First-principles data

[r²SCAN] In₂O₂(CN₂) (No. 10): unit cell volume (7 atoms) = 101.4 Å³
[PET-OMAD-S (machine-learned potential)] Cd₂Be₂SSe₃ (No. 156): unit cell volume = 171.7 Å³, number of formula units Z = 1
[TPSS] Cs₃SbAsCl₉ (No. 156): unit cell volume = 492.0 Å³, number of atoms in the cell = 14, volume per atom = 35.14 Å³
[r²SCAN] Nb₂FePtSn₂ (No. 122): unit cell volume = 453.6 Å³, number of atoms in the cell = 24
[HSE] Pb₃SnTe₄ (No. 166): unit cell volume (hexagonal axes) = 815.2 Å³, number of formula units Z = 3
[GGA-PBEsol] orthorhombic PbF₂: unit cell volume (Z = 4) = 189.8 Å³
[r²SCAN] Y₂NiZnSi₂ (No. 187): unit cell volume (6 atoms) = 113.2 Å³, volume per atom = 18.86 Å³
[r2SCAN+rVV10] Sb2O3 (P321): unit cell volume (Z = 1) = 109.8 Å³
[r²SCAN] KAs₄O₆(N₃) (No. 191): unit cell volume = 226.8 Å³, number of atoms in the cell = 14, volume per atom = 16.20 Å³
[r2SCAN+U] BaGdCuO₂(BO₃) (No. 100): unit cell volume = 222.8 Å³, number of formula units Z = 2
[r²SCAN] Y₃Al₄N₇ (No. 12): unit cell volume = 319.5 Å³, number of atoms in the cell = 28, volume per atom = 11.41 Å³
[r²SCAN] Sc₂IrGa (No. 225): unit cell volume (16 atoms) = 280.8 Å³
[GAM] half-Heusler HfRhAs: unit cell volume (Z = 4) = 224.1 Å³
[GGA-PBEsol] 4H-Ge: unit cell volume (8 atoms) = 182.6 Å³
[TM] HfVZrCrN₄ (No. 25): unit cell volume = 83.19 Å³, number of formula units Z = 1, volume per atom = 10.40 Å³
[HSE] SiO2 (P6322): unit cell volume = 192.0 Å³, number of formula units Z = 4